Calculated properties

Within DFT (r2SCAN), Cs₃PS₃ [R3m, No. 160] (-0.75% strain applied along the [11̄00] axis) is found to have a mean transverse strain ε_trans of 0.168 %.
Within DFT (r2SCAN), AuCGeSc₄ [Cmcm, No. 63] is found to have an abs. cross section per particle volume (small sphere in water, 400–700 nm) of 14 μm²/μm³ and an abs. cross section per particle volume (small sphere in water, 700–1350 nm) of 5.3 μm²/μm³.
Mg2GaSn3 [P4/mmm] was studied in DFT (r2SCAN), where its Fermi-level density of states g(E_F) in the presence of SOC equals 0.44 per eV per atom.
Within r2SCAN+rVV10, CsPo₅Rb [Cm, No. 8] is found to have an average volume of cesium atoms by Bader partitioning of 38.9 Å^3, an average volume of rubidium atoms by Bader partitioning of 30.9 Å^3 and an average volume of polonium atoms by Bader partitioning of 46.7 Å^3.
C₂Cl₄N₃P [Cmcm, No. 63] (-3% axial strain along [001] at fixed cross-section) was studied in rVV10, where its calculated smallest direct gap equals 3.482 eV.
Within DFT (r2SCAN), Cs2Pt(CN)4Br2 [C2/c] is found to have an electron mass parallel to the b-axis of 3.0 m_e, a m_e* at 14° from the (100) plane normal of 5.5 m_e and an electron effective mass m_e* at 14° from c of 7.1 m_e.
A neutral nitrogen interstitial defect in CoNi₂Pt [I4̄m2, No. 119] (periodic cell with 32 atoms) was studied in r2SCAN+rVV10 (remark: doubtful), where its net spin magnetisation per cell equals 29.91 μ_B.
Within DFT (r2SCAN), InLa₅Sn₂ [I4/mcm, No. 140] is found to have a smallest indium–indium separation d_min of 3.21 Å, a smallest lanthanum–lanthanum separation d_min of 3.21 Å and a La–Sn nearest-neighbor distance of 3.32 Å.
Within DFT (r2SCAN), Li3TbP2 [P-3m1] is found to have a ΔH_f of -1.16 eV per atom.
Ca(IO₃)₂·H₂O [P2₁/c, No. 14] was studied in DFT (r2SCAN), where its E(VB) − E(VB−1) equals 0.00 eV.
Within DFT (r2SCAN), a (010) slab of AsBi₃S₃ [P2₁/m, No. 11] (4.1 Å thick) is found to have a VBM depth below vacuum of 5.39 eV.
Within DFT (r2SCAN), pyrochlore lanthanum hafnate is found to have an unsigned quadrupole coupling constant (QCC) of Hf of 2043 MHz and a highest nuclear quadrupole resonance frequency of hafnium of 438 MHz.
GaGeRh₄Zn₂ [P4/mmm, No. 123] was studied in DFT (r2SCAN), where its number of electrons in occupied 4p states per Ga atom equals 2.4, its DOS-weighted average of E − E_F over occupied Ga 4p states equals -4.37 eV, its number of electrons in occupied 4s states per Ge atom equals 1.4, its DOS-weighted average of E − E_F over occupied Ge 4s states equals -10.18 eV, its number of electrons in occupied 4p states per Ge atom equals 2.9 and its DOS-weighted average of E − E_F over occupied Ge 4p states equals -4.96 eV.
Within r2SCAN+rVV10, MnPtSe₄ [C2/m, No. 12] (absolute temperature 300 K) is found to have a κ_L,a of 5.2 W/mK, a κ_L along b of 24 W/mK and a lattice thermal conductivity along [001] of 15 W/mK.
Holes in BaSeF6 [R-3m] was studied in r2SCAN + spin-orbit coupling, where its absolute Seebeck coefficient S(T = 600 K) at doping level N = 1e+18 cm⁻³ equals 767 μV/K, its absolute Seebeck coefficient S(T = 600 K) at doping level N = 1e+19 cm⁻³ equals 568 μV/K, its absolute Seebeck coefficient S(T = 600 K) at doping level N = 1e+20 cm⁻³ equals 371 μV/K and its absolute Seebeck coefficient S(T = 600 K) at doping level N = 1e+21 cm⁻³ equals 180 μV/K.
Within DFT (r2SCAN), AsPdRu [F4̄3m, No. 216] is found to have an ε′(633 nm) of -3.9 and an imaginary part of the dielectric constant at a wavelength of 633 nm of 15.